orthorhombic ruthenium niobium oxide RuNbO4 (Cmmm, orthorhombic) | MACE-MPA-0 (machine-learned potential) | unit-cell volume (Z = 2) 140.0 Å³
tetragonal UPt2In7 intermetallic (I4/mmm, tetragonal) | r2SCAN | volume of the conventional unit cell (20 atoms) 461.0 Å³ | volume per atom 23.05 Å³
monoclinic palladium niobium oxide PdNb2O6 (C2/c, monoclinic) | r2SCAN+U+rVV10 | unit cell volume 523.8 Å³ | number of atoms in the cell 36
rhombohedral magnesium gallium aluminum oxide Mg2GaAl3O8 (R-3m, rhombohedral) | PBEsol | unit cell volume (hexagonal axes) 409.8 Å³ | number of formula units Z 3
A15 Nb3Pb (Pm-3n, cubic) | r2SCAN | cell volume (Z = 2) 155.1 Å³
orthorhombic OsSeS (Pmn21, orthorhombic) | r2SCAN | volume of the unit cell 102.2 Å³ | number of atoms in the cell 6 | volume per atom 17.03 Å³
monoclinic strontium platinum phosphide SrPt4P6 (C2/c, monoclinic) | r2SCAN | unit cell volume 764.4 Å³ | number of atoms in the cell 44
orthorhombic YZrCu4 intermetallic (Pmmm, orthorhombic) | r2SCAN | conventional cell volume 99.24 Å³ | number of formula units Z 1